Calculations on Nb2Te3 (space group Cmc21) (no spin) with r2SCAN+rVV10 yield a volume of 25.2 Å³/atom.
With r2SCAN, we obtain for β-trilithium tantalate (space group C2/c) a rms displacement along one axis at 298 K (Li) of 0.120 Å, a rms displacement along one axis at 298 K (Ta) of 0.062 Å and a rms displacement along one axis at 298 K (O) of 0.078 Å.
With PBEsol, we obtain for the TiNbMoZn(1 1 0) surface (space group P4mm) (6.9 Å thick film) a surface energy of 2.30 J/m2.
With r2SCAN, we obtain for Cu2Ga2TeSe3 (space group C2) a volume of 23.1 Å³/atom.
Calculations on holes in CoSbP (space group P21/c) with HSE06 + SOC yield a Seebeck coefficient at 900 K (doping 1e+18 per cm³) of 102 μV/K, a Seebeck coefficient at 900 K (doping 1e+19 per cm³) of 152 μV/K, a Seebeck coefficient at 900 K (doping 1e+20 per cm³) of 209 μV/K and a Seebeck coefficient at 900 K (doping 1e+21 per cm³) of 101 μV/K.
Calculations on V2Se (space group P4/nmm) with r2SCAN+rVV10 yield a width of the hyperbolic range of photon energy of 0.00 eV, a chroma C* of 1, a lightness L* of 74, a redness a* of -1, a yellowness b* of -1 and a least plasma energy over polarisations of 0.58 eV.
With r2SCAN+rVV10, we obtain for PSeBr (space group P21/c) an electron mass (at 8° from a) of 0.79 m_e, an electron mass (along b) of 1.0 m_e and an electron mass (at 8° from the normal to the ab plane) of 2.8 m_e.
With r2SCAN+rVV10, we obtain for CsRbAuSb (space group P21/m) (remark: without LO-TO splitting) a highest zone-center phonon frequency of 179 cm-1.
Calculations on Na3Sc3VO8 (space group R-3m) with r2SCAN+U yield a net magnetic moment of 0.07 μB/atom.
Calculations on Ba3Mg3Ag8 (space group Immm) with r2SCAN yield a nearest neighbours (Mg–Ag) of 2.82 Å and a nearest neighbours (Ba–Ag) of 3.40 Å.
Calculations on Ga2Al4As3Bi3 (space group P3m1) with LDA yield a volume of 26.5 Å³/atom.
With r2SCAN+U, we obtain for NiAsO4 (space group I41md) an electron density of states mass of 4.5 m_e, an effective density of conduction states at 300 K of 2.4e+20 per cm³, a distance to the next conduction band of its spin of 0.00 eV, a distance to the conduction bottom of the other spin of 1.28 eV, a hole mass of 3.3 m_e and a hole density of states mass of 3.0 m_e.
With r2SCAN, we obtain for Cu4TiTe4 (space group I-42m) (T/K = 300) a lattice thermal conductivity within one 100 nm grain (a) of 2.1 W/(m K), a lattice thermal conductivity within one 100 nm grain (b) of 2.1 W/(m K) and a lattice thermal conductivity within one 100 nm grain (c) of 1.8 W/(m K).
Calculations on elpasolite cesium sodium yttrium fluoride with r2SCAN yield a strongest infrared line of 391 cm-1, a strongest infrared line's intensity of 949 km/mol, a total infrared intensity of 2021 km/mol and a highest polar longitudinal frequency of 453 cm-1.
Calculations on amorphous aluminum silicon lanthanum oxide (Si/(Al+Si+La) = 0.19, La/(Al+Si+La) = 0.16) with r2SCAN+rVV10 (remark: a learned potential made the glass; this method failed its lab check; its conductivities tend to be low) yield a Allen-Feldman thermal conductivity at 300 K of 1.01 W/(m K) and a thermal diffusivity at 300 K of 0.449 mm²/s.
Calculations on KTlO (space group C2/m) with r2SCAN yield a field gradient Vzz (K) of -0.77 ×10²¹ V/m², a field gradient's asymmetry (K) of 0.55, a quadrupole coupling size (K) of 1.12 MHz, a highest NQR line (K) of 0.586 MHz, a field gradient Vzz (Tl) of -32.0 ×10²¹ V/m² and a field gradient's asymmetry (Tl) of 0.21.